crystal & symmetry & method & remark & result \\
\hline
orthorhombic Cl1 O1 V1 & Pmmn & r²SCAN+D4 & - & cell volume V (6 atoms) 98.76 Å³ \\
cubic CsPbCl₃ & - & MS2 & - & cell volume V (Z = 1) 181.9 Å³; volume per atom 36.38 Å³ \\
tetragonal As1 O8 V1 Y2 & I4̄ & GGA-PBEsol & - & cell volume V (24 atoms) 278.4 Å³ \\
RuPt & P4/nmm & HSE06 hybrid DFT & - & cell volume V (Z = 2) 56.61 Å³ \\
cubic Ag1 Cr1 F6 Rb2 & Fm3̄m & SevenNet-0 (machine-learned potential) & - & cell volume V 684.1 Å³; number of formula units Z 4 \\
rock-salt LiCl & Fm-3m & GGA-PBE & - & cell volume V 136.5 Å³; number of atoms in the cell 8; volume per atom 17.07 Å³ \\
SiZrGe2O8 & P-42m & GGA-PBEsol & - & cell volume V (12 atoms) 117.5 Å³ \\
hexagonal Ag6 Ca1 Sr2 & P6/mmm & PET-OMAD-S (machine-learned potential) & - & cell volume V 220.7 Å³; number of formula units Z 1; volume per atom 24.52 Å³ \\
alpha-Na₂UO₄ & - & r2SCAN meta-GGA & - & cell volume V (14 atoms) 193.5 Å³ \\
Zr3TiPt4Pd8 & I4/mmm & GGA-PBEsol & - & cell volume V (32 atoms) 494.3 Å³; volume per atom 15.45 Å³ \\
trigonal Cd1 O6 Ti1 W1 & P312 & B3LYP & - & cell volume V (9 atoms) 112.4 Å³ \\
orthorhombic Al1 Mo2 Nb1 & Ama2 & GGA-PBEsol & - & cell volume V 249.0 Å³; number of atoms in the cell 16 \\
orthorhombic Lu2 Nb1 O8 Ta1 & Immm & MACE-MPA-0 (machine-learned potential) & - & cell volume V 312.6 Å³; number of formula units Z 2; volume per atom 13.03 Å³ \\
cubic Cl2 K1 Rb1 & Fm3̄m & PET-OMAD-S+D3(BJ) (machine-learned potential) & - & cell volume V 417.5 Å³; number of formula units Z 4 \\
cubic Au2 Tl1 Y1 & Fm3̄m & PET-OMat-S (machine-learned potential) & - & cell volume V (Z = 4) 358.3 Å³ \\
tetragonal Br2 F5 Fe2 Rb1 & I4/mmm & r²SCAN+rVV10 & - & cell volume V 362.4 Å³; number of formula units Z 2 \\
rhombohedral Cu2 Ni1 Sn1 & R3m & PET-OMat-S (machine-learned potential) & - & cell volume V (hexagonal axes) 333.8 Å³; number of atoms in the cell 24; volume per atom 13.91 Å³ \\
CaMn2Sb2 & P-3m1 & GGA-PBEsol & not the ground state & cell volume V (5 atoms) 114.6 Å³; volume per atom 22.92 Å³ \\
Ag2ClI & R-3m & GGA-PBE & - & cell volume V (hexagonal axes) 307.2 Å³; number of formula units Z 3 \\
Ca3Pb & Pm-3m & GGA-PBE & - & cell volume V (Z = 1) 131.0 Å³; volume per atom 32.76 Å³ \\
tetragonal Ta2 W1 & I4/mmm & PET-OMat-S (machine-learned potential) & - & cell volume V (Z = 2) 104.9 Å³ \\
tetragonal Ac1 C2 Ni1 & P4/nmm & r2SCAN meta-GGA & - & cell volume V 115.7 Å³; number of atoms in the cell 8; volume per atom 14.46 Å³ \\
cubic Fe & Fm3̄m & r2SCAN meta-GGA & doubtful & cell volume V (4 atoms) 39.68 Å³ \\
trigonal Ag1 Bi3 Sn2 & P3m1 & r²SCAN+rVV10 & - & cell volume V 2496 Å³; number of formula units Z 13 \\
NaCl-type LiBr & - & revPBE+D3(BJ) & - & cell volume V 153.1 Å³; number of formula units Z 4 \\
monoclinic Co1 Ge1 Pt5 Si5 & Pm & MACE-MPA-0 (machine-learned potential) & - & cell volume V (12 atoms) 171.1 Å³ \\
cubic Laves phase HoIr₂ & - & AM05 & - & cell volume V 414.2 Å³; number of formula units Z 8 \\
trigonal Au3 Li2 Rb1 & P3̄m1 & GGA-PBE & - & cell volume V (6 atoms) 142.6 Å³ \\
MoCr8 & I4/mmm & GGA-PBEsol & - & cell volume V (Z = 2) 209.7 Å³ \\
Ti2MoZn & Fm-3m & r2SCAN meta-GGA & - & cell volume V (16 atoms) 247.7 Å³ \\
GaB4As4Sb & I-4 & PET-OMAD-S (machine-learned potential) & - & cell volume V 318.6 Å³; number of formula units Z 2; volume per atom 15.93 Å³ \\
rhombohedral C1 Cl1 La2 & R3̄m & r2SCAN meta-GGA & - & cell volume V (hexagonal axes) 284.2 Å³; number of formula units Z 3 \\